Calculations on K2MgGeS4 (space group I-42m) with rev-vdW-DF2 yield a unit-cell volume (16 atoms) of 376.3 Å³.
Calculations on YGa (space group Cmcm) with DFT (PBEsol) yield a unit-cell volume (Z = 4) of 185.3 Å³ and a volume per atom of 23.16 Å³.
Calculations on LuWO<sub>4</sub> (space group No. 13) with HSEsol yield a unit-cell volume (Z = 2) of 138.4 Å³.
Calculations on Pb4S3Se (space group R-3m) with DFT (PBEsol) yield a unit-cell volume (hexagonal axes, 24 atoms) of 630.7 Å³.
Calculations on AlF<sub>3</sub> (space group No. 191) with r2SCAN+rVV10 yield a unit-cell volume (Z = 3) of 149.8 Å³.
With RPBE, we obtain for Heusler LiAg2Sn (space group Fm-3m) a unit-cell volume (Z = 4) of 306.4 Å³.
Calculations on L12 TaCo<sub>3</sub> with DFT (PBEsol) yield a unit-cell volume (Z = 1) of 46.15 Å³.
With DFT (PBEsol), we obtain for VO<sub>2</sub> (space group No. 139) a unit-cell volume (24 atoms) of 555.8 Å³.
Calculations on ZnCdNi4O8 (space group F-43m) with DFT-LDA yield a unit-cell volume (56 atoms) of 554.5 Å³.
Calculations on orthorhombic CuGeO<sub>3</sub> with r2SCAN+U yield a unit-cell volume of 120.7 Å³ and a number of formula units Z of 2.
With MACE-MPA-0 (machine-learned potential), we obtain for TiMn<sub>2</sub>Ga (space group No. 225) a unit-cell volume (16 atoms) of 217.9 Å³.
With r2SCAN+rVV10, we obtain for Li2PbGeS4 (space group I-42m) a unit-cell volume (16 atoms) of 329.4 Å³.
With r2SCAN+rVV10, we obtain for Sc<sub>2</sub>TaS<sub>5</sub> (space group No. 147) a unit-cell volume of 1316 Å³ and a number of formula units Z of 8.
Calculations on BaMgSeSO<sub>8</sub> (space group No. 146) with MACE-MPA-0 (machine-learned potential) yield a unit-cell volume (hexagonal axes, Z = 3) of 499.3 Å³.
With PET-OMat-S (machine-learned potential), we obtain for Na<sub>2</sub>AcYTeS<sub>3</sub> (space group No. 6) a unit-cell volume of 219.8 Å³ and a number of formula units Z of 1.
With r2SCAN meta-GGA, we obtain for Zr6AgBi (space group Fmmm) a unit-cell volume (32 atoms) of 720.3 Å³.
Calculations on L21 Co<sub>2</sub>VGa with r2SCAN+D3 yield a unit-cell volume of 184.2 Å³ and a number of atoms in the cell of 16.
With PET-OMat-S (machine-learned potential), we obtain for NiFeO<sub>3</sub> (space group No. 155) a unit-cell volume (hexagonal axes) of 304.5 Å³, a number of atoms in the cell of 30 and a volume per atom of 10.15 Å³.
With DFT (PBEsol), we obtain for ScIrCoGa (space group No. 216) a unit-cell volume (Z = 4) of 222.3 Å³.
Calculations on KAuSi<sub>2</sub> (space group No. 123) with DFT (PBEsol) yield a unit-cell volume (Z = 1) of 163.3 Å³.
Calculations on HfTi2Sb (space group Cmcm) with r2SCAN meta-GGA yield a unit-cell volume (Z = 4) of 311.9 Å³.
With r2SCAN meta-GGA, we obtain for Al2SnO5 (space group Cmcm) a unit-cell volume of 350.1 Å³ and a number of atoms in the cell of 32.
Calculations on elpasolite Cs2NaLaCl6 (space group Fm-3m) with DFT (PBE) yield a unit-cell volume of 1384 Å³, a number of formula units Z of 4 and a volume per atom of 34.60 Å³.
Calculations on Ga<sub>4</sub>AsP<sub>3</sub> (space group No. 215) with PET-OMAD-S (machine-learned potential) yield a unit-cell volume of 165.8 Å³, a number of formula units Z of 1 and a volume per atom of 20.72 Å³.